{"formula": "PbVO2(PO4)", "sg": "No. 14", "xc": "r²SCAN", "modulus of rigidity [GPa]": 32.1, "elastic modulus (E) [GPa]": 84.8, "Poisson's ratio": 0.32, "crystal density [g/cc]": 5.49, "B [GPa]": 72.4, "universal anisotropy factor A_U": 1.0}
{"formula": "YZr2N3", "sg": "No. 164", "xc": "r²SCAN", "modulus of rigidity [GPa]": 157, "elastic modulus (E) [GPa]": 385, "Poisson's ratio": 0.22, "crystal density [g/cc]": 6.79, "B [GPa]": 231, "universal anisotropy factor A_U": 0.10}
{"formula": "Ti6TaPd9", "sg": "No. 99", "xc": "r²SCAN", "modulus of rigidity [GPa]": 52, "elastic modulus (E) [GPa]": 143}
{"formula": "Sr4Ni", "sg": "Cmce", "xc": "r2SCAN+rVV10", "modulus of rigidity [GPa]": 9.1, "elastic modulus (E) [GPa]": 23.0, "Poisson's ratio": 0.26, "crystal density [g/cc]": 3.10, "B [GPa]": 15.8, "universal anisotropy factor A_U": 0.41}